Computed values

tetragonal La-Zr-Zn compound La₃ZrZn₄ (P4/mmm, no. 123) was studied in r2SCAN meta-GGA, where its average net Bader charge per La atom equals 1.08 e, its average net Bader charge per Zr atom equals 1.07 e and its average net Bader charge per Zn atom equals -1.08 e.
the tetragonal Ni₅GeP(101) surface (P4/mmm, no. 123) (spin polarization neglected) was studied in r2SCAN meta-GGA, where its WF equals 4.26 eV.
Within rev-vdW-DF2, rhombohedral BiSbTeSe₂ (R3m, no. 160) is found to have a calculated smallest direct bandgap minus fundamental bandgap of an isolated layer of 0.36 eV, an ionisation energy of a free-standing layer of 5.63 eV, a vacuum potential step across an isolated monolayer of 0.58 eV, a calculated bandgap difference ΔE_g (isolated layer minus bulk crystal) of 0.47 eV and an areal magnetization of an isolated monolayer of 0 μB per nm².
A two-dimensional (2D) nanosheet of hafnium tantalum niobium sulfide HfTaNb₂S₈ was studied in r2SCAN meta-GGA, where its electronic density of states near the Fermi level (within about 0.4 eV) equals 0.371 states/eV per atom.
Electrons in YCu3S3 (P-31m) was studied in HSE06 with spin–orbit coupling, where its Seebeck coefficient α for a doping density of 1e+18/cm³ at 900 K equals -760 uV/K, its Seebeck coefficient α for a doping density of 1e+19/cm³ at 900 K equals -562 uV/K, its Seebeck coefficient α for a doping density of 1e+20/cm³ at 900 K equals -365 uV/K and its Seebeck coefficient α for a doping density of 1e+21/cm³ at 900 K equals -179 uV/K.
Substitutional Fe on the Sn site (Fe_Sn) in orthorhombic magnesium tin oxide MgSn₂O₅ (Cmcm, no. 63) was studied in r2SCAN with HSE06 band edges (remark: further charges may be stable), where its (+/0) defect level above the top of the valence band equals 1.34 eV, its (+/0) defect level below the bottom of the conduction band equals 2.26 eV, its (0/−) defect level above the top of the valence band equals 2.13 eV and its (0/−) defect level below the bottom of the conduction band equals 1.47 eV.
cubic gallium chromium telluride GaCr₂Te₄ (Fd-3m, no. 227) was studied in r2SCAN+rVV10, where its principal EFG component V_zz at the Ga site equals 0.00 ×10²¹ V/m², its principal EFG component V_zz at the Cr site equals -0.78 ×10²¹ V/m², its Cr-site field-gradient asymmetry parameter equals 0.00, its abs(C_Q) for Cr equals 2.82 MHz, its highest nuclear quadrupole resonance frequency of chromium equals 1.41 MHz and its principal EFG component V_zz at the Te site equals 27.0 ×10²¹ V/m².
Within r2SCAN+rVV10 with HSE06 band edges, a Cd vacancy (V_Cd) in tetragonal Cd₂SeS (P-4m2, no. 115) (in the growth limit that most favours this defect) is found to have a formation energy with the Fermi level at midgap of 1.90 eV.